r2SCAN run on Fe3Co5 (space group #123) finished: plasma frequency ω_p = 7.13 eV, Fermi-surface rms average of v_F = 5.45 ×10⁵ m/s, λ × ρ_0 = 7.34 ×10⁻¹⁶ Ω m², smallest principal plasma frequency = 7.09 eV, plasma frequency along the direction where it is highest = 7.22 eV, resistivity scaling figure of merit ρλ for the best axis = 6.64 ×10⁻¹⁶ Ω m²
r2SCAN run on La2MgNi4Sn3 (space group #115) finished: plasma frequency ω_p = 3.52 eV, Fermi-surface rms average of v_F = 3.97 ×10⁵ m/s, λ × ρ_0 = 16.8 ×10⁻¹⁶ Ω m², smallest principal plasma frequency = 2.72 eV, plasma frequency along the direction where it is highest = 3.85 eV, resistivity scaling figure of merit ρλ for the best axis = 13.8 ×10⁻¹⁶ Ω m²
r2SCAN+rVV10 run on Ba2In3Bi2 (space group #12) finished: plasma frequency ω_p = 2.99 eV, Fermi-surface rms average of v_F = 5.76 ×10⁵ m/s, λ × ρ_0 = 33.7 ×10⁻¹⁶ Ω m², smallest principal plasma frequency = 2.09 eV, plasma frequency along the direction where it is highest = 3.69 eV, resistivity scaling figure of merit ρλ for the best axis = 22.8 ×10⁻¹⁶ Ω m²
r2SCAN run on NiAgSb4 (space group P21/c) finished: plasma frequency ω_p = 4.21 eV, Fermi-surface rms average of v_F = 5.40 ×10⁵ m/s, λ × ρ_0 = 15.9 ×10⁻¹⁶ Ω m², smallest principal plasma frequency = 4.11 eV, plasma frequency along the direction where it is highest = 4.32 eV, resistivity scaling figure of merit ρλ for the best axis = 15.3 ×10⁻¹⁶ Ω m²
r2SCAN run on La4CoPt (space group #15) finished: plasma frequency ω_p = 1.81 eV, Fermi-surface rms average of v_F = 2.22 ×10⁵ m/s, λ × ρ_0 = 35.4 ×10⁻¹⁶ Ω m², smallest principal plasma frequency = 1.61 eV, plasma frequency along the direction where it is highest = 2.04 eV, resistivity scaling figure of merit ρλ for the best axis = 29.4 ×10⁻¹⁶ Ω m²
r2SCAN run on Ag5AuZn2 (space group #55) finished: plasma frequency ω_p = 6.95 eV, Fermi-surface rms average of v_F = 10.9 ×10⁵ m/s, λ × ρ_0 = 11.6 ×10⁻¹⁶ Ω m², smallest principal plasma frequency = 6.80 eV, plasma frequency along the direction where it is highest = 7.13 eV, resistivity scaling figure of merit ρλ for the best axis = 11.2 ×10⁻¹⁶ Ω m²
r2SCAN run on Zr2PtAl (space group #38) finished: plasma frequency ω_p = 3.67 eV, Fermi-surface rms average of v_F = 3.25 ×10⁵ m/s, λ × ρ_0 = 12.8 ×10⁻¹⁶ Ω m², smallest principal plasma frequency = 2.97 eV, plasma frequency along the direction where it is highest = 4.49 eV, resistivity scaling figure of merit ρλ for the best axis = 9.23 ×10⁻¹⁶ Ω m²
r2SCAN run on TiVMo3 (space group Cmcm) finished: plasma frequency ω_p = 5.62 eV, Fermi-surface rms average of v_F = 4.47 ×10⁵ m/s, λ × ρ_0 = 7.62 ×10⁻¹⁶ Ω m², smallest principal plasma frequency = 4.53 eV, plasma frequency along the direction where it is highest = 6.55 eV, resistivity scaling figure of merit ρλ for the best axis = 5.93 ×10⁻¹⁶ Ω m²
r2SCAN+rVV10 run on Ba6AsSe2Cl3 (space group C2/m) finished: plasma frequency ω_p = 3.24 eV, Fermi-surface rms average of v_F = 6.41 ×10⁵ m/s, λ × ρ_0 = 30.4 ×10⁻¹⁶ Ω m², smallest principal plasma frequency = 3.22 eV, plasma frequency along the direction where it is highest = 3.26 eV, resistivity scaling figure of merit ρλ for the best axis = 30.4 ×10⁻¹⁶ Ω m²
r2SCAN run on Y4CoAg (space group #216) finished: plasma frequency ω_p = 1.05 eV, Fermi-surface rms average of v_F = 1.09 ×10⁵ m/s, λ × ρ_0 = 55.4 ×10⁻¹⁶ Ω m²
r2SCAN+rVV10 run on BaIn2Bi (space group #63) finished: plasma frequency ω_p = 4.56 eV, Fermi-surface rms average of v_F = 8.51 ×10⁵ m/s, λ × ρ_0 = 21.1 ×10⁻¹⁶ Ω m², smallest principal plasma frequency = 3.49 eV, plasma frequency along the direction where it is highest = 5.78 eV, resistivity scaling figure of merit ρλ for the best axis = 14.0 ×10⁻¹⁶ Ω m²
r2SCAN run on MgZnAl3 (space group #11) finished: plasma frequency ω_p = 7.12 eV, Fermi-surface rms average of v_F = 9.80 ×10⁵ m/s, λ × ρ_0 = 10.2 ×10⁻¹⁶ Ω m², smallest principal plasma frequency = 6.53 eV, plasma frequency along the direction where it is highest = 7.46 eV, resistivity scaling figure of merit ρλ for the best axis = 9.34 ×10⁻¹⁶ Ω m²